Simulation summary

crystal	symmetry	method	p-type pinning level above the valence band edge [eV]	n-type pinning energy below the conduction band minimum [eV]
alpha-Mg$_{3}$Bi$_{2}$	P$\bar{3}$m1	r2SCAN+rVV10 with HSE06 band edges	-0.45	-0.36